Simulation summary

Compound	Space group	Method	Remark	Total magnetic moment per atom [μB/atom]
RuRb2Cs2O4	C2/m, monoclinic	r²SCAN	-	0.22
NdTe	Fm-3m	r²SCAN+rVV10	4f moments left out	0.00
NaMn2F6	C2/m	GGA-PBE	-	1.00
RhCoLiF6	P4_2nm, tetragonal	r²SCAN	-	0.33
C15 Ni2Sc	-	GGA-PBE	-	0.00
Pb3As2O8	Cm, monoclinic	GGA-PBE	-	0.00
BaCsP	P4/nmm, tetragonal	r²SCAN+rVV10	-	0.00
SnFeF5	P-1, triclinic	GGA-PBE	-	0.00
CrTlNa2O4	I-42m, tetragonal	r²SCAN+U	-	0.00
cubic Laves phase Ni2Pu	-	GGA-PBE	-	1.70
USrON2	P4/mmm, tetragonal	r²SCAN	-	0.00
Al3Ge5Si2As2	P3m1, trigonal	r²SCAN	-	0.00
GaInTe5	I-4, tetragonal	r²SCAN+rVV10	-	0.00
Zr2PdSe2S4	C2/m, monoclinic	r²SCAN+rVV10	-	0.00
HgBr2	I-42d, tetragonal	HSE06+D3	-	0.00
UAu2Ga2	I4/mmm	GGA-PBE	-	0.00